Computed values

Within DFT (r2SCAN), GaAl$_2$PSb$_2$ [P3m1] is found to have a unit-cell volume (6 atoms) of 158.3 Å³.
Within DFT-PBEsol, α-AlF3 [R-3c] is found to have a unit-cell volume (hexagonal axes, 24 atoms) of 265.0 Å³.